Computed values

We ran PBEsol+DMFT at 600 K with a fixed double counting, paramagnetic on Fe3Co2Ni9P7 (P-6) (double counting: fixed, kelvin: 600) and found that its DMFT-calculated electronic gap of the paramagnet is 0.0 eV, its DMFT mass enhancement 1/Z is 2.0, its DMFT electronic specific heat coefficient per formula unit is 90.7 mJ/(mol K²), its maximum persistent local magnetic moment along one axis in the paramagnetic state (DMFT) is 0.8 μ_B and its maximum DMFT instantaneous local moment √⟨m_z²⟩ is 1.88 μ_B.

We ran PBEsol on ScInGaN3 (P3m1, trigonal) and found that its lowest q = 0 optical phonon frequency ν_opt (minus sign if imaginary) is 110.9 1/cm, its mean electronic dielectric constant ε∞ is 9.398 and its zero-frequency electronic refractive index (directional average) is 3.066.

When NbMo (Cmme, orthorhombic) is calculated with PBEsol (remark: without LO-TO splitting), the top zone-centre optical mode is 251 1/cm.

When Cr(SO4)(OH) (C2/c) is calculated with r2SCAN, the density is 3.33 g/cc, the energy above the lowest-energy combination of other phases is -9 meV per atom and the cohesive energy (E_coh) is 4.57 eV/atom.

When TlInO2Br2 (P2/c, monoclinic) is calculated with r²SCAN+rVV10, the formation enthalpy is -1.12 eV/atom.

We ran PBEsol with the coupling to phonons on CuBe2 (Fd-3m) and found that its electronic specific heat coefficient γ is 1.20 mJ/(mol K²).

We ran PBEsol on the neutral Vac_Te defect (site 2 of 2) in a sheet of Hf4SeS3Te4 (36-atom supercell, elemental reference states) and found that its formation energy E_f is 2.21 eV.

When Sc2GaN3 (Immm, orthorhombic) (constrained to the Sc2AlN3 lattice) is calculated with PBEsol (remark: doubtful), the lowest q = 0 optical phonon frequency ν_opt (minus sign if imaginary) is 138.6 1/cm.

We ran PBEsol+DMFT at 600 K with a fixed double counting, paramagnetic on Ni2Pd2Be (I4/mmm) (double counting: fixed, kelvin: 600) and found that its DMFT-calculated electronic gap of the paramagnet is 0.0 eV, its DMFT mass enhancement 1/Z is 2.2, its DMFT electronic specific heat coefficient per formula unit is 48.2 mJ/(mol K²), its maximum persistent local magnetic moment along one axis in the paramagnetic state (DMFT) is 0.4 μ_B and its maximum DMFT instantaneous local moment √⟨m_z²⟩ is 1.03 μ_B.

When NbMoS4 (Pm, monoclinic) is calculated with rev-vdW-DF2, the formation enthalpy is -1.04 eV/atom.

We ran r²SCAN, of the electrons alone, at long wavelengths on Hg2As3Cl (C2/c, monoclinic) and found that its birefringence Δn is 0.370 and its n is 3.301.

We ran HSE06 on CuGaS2 (Cm, monoclinic) and found that its calculated min. direct gap is 1.60 eV, its density is 4.31 g/cc and its energy above the lowest-energy combination of other phases is 29 meV per atom. In the lab, CuGaS2 (chalcopyrite, I-42d) shows a band gap of 2.43 eV (direct) and a density of 4.35 g/cm³.